compound & space group & case & theory & remark & result \\
\hline
BaO2 & C2/c & oxygen-site sulfur (S_O), in equilibrium with the phases into which the crystal would decompose & r2SCAN with HSE06 band edges & further charges may be stable & formation energy (charge +1, Fermi level at VBM) 5.95 eV; formation energy (charge 0, Fermi level at VBM) 7.38 eV \\
SrLaZrTaO4N2 & P21 & - & a fit to the RPA's screening (on r2SCAN's bands) & - & range-separation parameter 1.41 Å⁻¹ \\
ZrPtCd2 & Fm-3m & - & hybrid DFT (HSE06) & - & calculated energy gap 0.00 eV \\
melt-quenched amorphous Zr33.33O66.67 & - & zirconium-site tin (Sn_Zr), mean over sites & hybrid DFT (HSE06) & this method failed its lab check; a learned potential made the glass & acceptor ionization energy (0/-) 4.39 eV; E_CBM - E(0/-) 0.82 eV; E(-/2-) - E_VBM 3.23 eV; E_CBM - E(-/2-) 1.98 eV; E(0/2-) - E_VBM 3.81 eV; E_CBM - E(0/2-) 1.40 eV \\
ZnSc2(SeO3)4 & Pc & - & DFT (r2SCAN) & - & formation energy per atom -1.74 eV/atom \\
Ca2YBiO6 & R-3 & - & DFT (r2SCAN) & - & shear modulus G 67.8 GPa; elastic modulus (E) 172 GPa; Poisson's ratio (μ) 0.27; ρ_calc 5.51 g/cm3; bulk modulus 121 GPa; universal anisotropy index (5G_V/G_R + K_V/K_R − 6) 0.17 \\
UMn4Al8 & I4/mmm & - & DFT (r2SCAN) & - & calculated energy gap 0.00 eV \\
Ca2Mn3O8 & C2/m & at 600 K & r2SCAN+U & - & frequency ω at which the normalized cumulative κ_L reaches 50% 91 cm^-1; frequency ω at which the normalized cumulative κ_L reaches 90% 241 cm^-1 \\
monolayer WSi2N4 on CoSi2(110) & - & - & r2SCAN+rVV10 with HSE06 band edges & this method failed a lab check: a barrier's change between two contacts, against spectra & φ_Bn 1.772 eV; φ_Bp 0.922 eV \\
Hf4In5Al2 & P2/m & - & DFT (r2SCAN) & - & PDOS(E_F) of hafnium 5d orbitals per eV per atom of Hf 0.89; PDOS(E_F) of indium 5s orbitals per eV per atom of In 0.025; PDOS(E_F) of indium 5p orbitals per eV per atom of In 0.16; PDOS(E_F) of aluminum 3p orbitals per eV per atom of Al 0.16 \\
Sr2Nd4Y2Bi4O6Te & I4mm & - & DFT (r2SCAN) & - & ρ_calc 7.14 g/cm3; energy above the convex hull of competing phases 48 meV per atom; N(E_F) 0.15 per eV per atom \\
YBiMg2O6 & R3 & - & DFT (r2SCAN) & - & second-order elastic constant C11 250 GPa; second-order elastic constant C12 107 GPa; second-order elastic constant C13 75.1 GPa; second-order elastic constant C33 193 GPa; second-order elastic constant C44 78.1 GPa; second-order elastic constant C14 2.4 GPa \\
CuRuO4 & I41/a & - & r2SCAN+U+rVV10 & - & intraband plasma frequency 2.55 eV; v_F,rms 2.92 ×10⁵ m/s; ρλ 23.3 ×10⁻¹⁶ Ω m²; minimum plasma energy ħω_p 1.76 eV; ω_p,max 2.87 eV; ρ_0λ along the best axis 19.4 ×10⁻¹⁶ Ω m² \\
rhombohedral KPrO2(10-14) on a rhombohedral Al2O3(11-23) substrate & - & - & r2SCAN+rVV10 with HSE06 band edges & 4f levels left out & valence band offset E_v(film) − E_v(substrate) 0.514 eV; conduction band offset E_c(film) − E_c(substrate) -2.66 eV \\
RhSbS3 & Pnma & at 300 K & DFT (r2SCAN) & - & phonon frequency below which 50% of the heat is carried for a grain size of 100 nm 87 cm^-1; phonon frequency below which 90% of the heat is carried for a grain size of 100 nm 176 cm^-1 \\
ScPtSi2 & Pnma & - & DFT (r2SCAN) & - & intraband plasma frequency 3.29 eV; v_F,rms 4.26 ×10⁵ m/s; ρλ 20.7 ×10⁻¹⁶ Ω m²; minimum plasma energy ħω_p 2.06 eV; ω_p,max 4.72 eV; ρ_0λ along the best axis 10.8 ×10⁻¹⁶ Ω m² \\